{"formula": "brannerite cadmium metavanadate", "case": "temperature: 300, mass of: Cd, mass: 200.6", "xc": "Boltzmann equation in r2SCAN+U, with Cd's mass set to 200.6", "share of the lattice thermal conductivity that is tunnelling between modes at 300 K by the Boltzmann equation in r2SCAN+U, with one element's mass changed [%]": 10.06, "share of the heat-carrying phonons' scattering that is by four-phonon collisions at 300 K by the Boltzmann equation in r2SCAN+U, with one element's mass changed [%]": 10.8, "free path beyond which half of the heat is carried at 300 K by the Boltzmann equation in r2SCAN+U, with one element's mass changed [nm]": 5.6, "lattice thermal conductivity along a at 300 K by the Boltzmann equation in r2SCAN+U, with one element's mass changed [W/(m K)]": 2.91, "lattice thermal conductivity along b at 300 K by the Boltzmann equation in r2SCAN+U, with one element's mass changed [W/(m K)]": 6.96, "lattice thermal conductivity along c at 300 K by the Boltzmann equation in r2SCAN+U, with one element's mass changed [W/(m K)]": 2.84}